Simulation summary

* Mg-Pd-Au compound MgPd4Au3 (space group I4/mmm, No. 139): r2SCAN meta-GGA unit-cell volume 256.3 Å³, number of atoms in the cell 16
* NbIrCuPt (space group Pmmm): r2SCAN meta-GGA unit-cell volume (4 atoms) 58.65 Å³, volume per atom 14.66 Å³
* Ni3ZnO7 (space group R-3): HSE06 hybrid DFT unit-cell volume (hexagonal axes) 668.8 Å³, number of atoms in the cell 66
* Pt2SiGe (space group Pmc2_1, No. 26): r2SCAN+SOC unit-cell volume 126.0 Å³, number of formula units Z 2, volume per atom 15.74 Å³
* LiZnGe (lithium zinc germanide) (space group P-6m2, No. 187): r2SCAN+rVV10 unit-cell volume (Z = 3) 143.0 Å³, volume per atom 15.89 Å³
* Nb3WMo4 (space group P4/mmm): HISS unit-cell volume (8 atoms) 129.3 Å³
* AlPS4 (space group I-4, No. 82): TPSS unit-cell volume (Z = 2) 280.1 Å³
* Li-Zr-Rh-Pb compound LiZrRhPb (space group F-43m, No. 216): r2SCAN+SOC unit-cell volume 276.8 Å³, number of atoms in the cell 16
* Sc-Zn-Ga compound ScZn11Ga (space group C2/m, No. 12): r2SCAN meta-GGA unit-cell volume 387.1 Å³, number of atoms in the cell 26, volume per atom 14.89 Å³
* Ca2Hf3O8 (space group C2/m): DFT (PBEsol) unit-cell volume (26 atoms) 361.7 Å³, volume per atom 13.91 Å³
* spodumene (AlLiSi2O6): SevenNet-0 (machine-learned potential) unit-cell volume (Z = 4) 402.3 Å³, volume per atom 10.06 Å³
* Au-Al compound AuAl (space group P-6m2, No. 187): HSE06 hybrid DFT unit-cell volume (Z = 1) 37.19 Å³
* TiSeF8 (space group P2_1/c, No. 14): r2SCAN+rVV10 unit-cell volume 548.0 Å³, number of formula units Z 4
* Ga16Ge8OS7 (space group I-4, No. 82): r2SCANh unit-cell volume (Z = 2) 1360 Å³, volume per atom 21.25 Å³
* ScZr4TiGe4 (scandium zirconium titanium germanide) (space group P4/m, No. 83): r2SCAN+SOC unit-cell volume (Z = 1) 190.1 Å³
* Mn-Rh compound Mn3Rh (space group Pm-3m, No. 221): DFT-LDA (remark: doubtful: a missing or small moment may come from starting with too little spin, or none) unit-cell volume (4 atoms) 43.80 Å³
* Sr-Ga compound SrGa5 (space group P6/mmm, No. 191): PET-OMat-S (machine-learned potential) unit-cell volume 131.6 Å³, number of formula units Z 1
* Y-Co-Sn compound YCoSn2 (space group Cmcm, No. 63): MACE-MPA-0 (machine-learned potential) unit-cell volume (Z = 4) 333.0 Å³
* Fe3B4 (iron boride) (space group Immm, No. 71): r2SCAN meta-GGA unit-cell volume (14 atoms) 108.4 Å³
* SmP3O9 (space group C222_1, No. 20): r2SCAN meta-GGA unit-cell volume 683.8 Å³, number of atoms in the cell 52, volume per atom 13.15 Å³
* Cd2MgHg2ZnS6 (space group Cm): r2SCAN meta-GGA unit-cell volume (Z = 2) 577.7 Å³, volume per atom 24.07 Å³
* ordered CsI0.5Br0.5 (space group Fm-3m, No. 225): DFT (PBEsol) unit-cell volume (16 atoms) 679.2 Å³
* InAlS2 (indium aluminum sulfide) (space group P-1, No. 2): WC unit-cell volume 185.2 Å³, number of formula units Z 2
* V2O5 (space group I4/mmm): DFT (PBE) unit-cell volume 218.6 Å³, number of atoms in the cell 14, volume per atom 15.62 Å³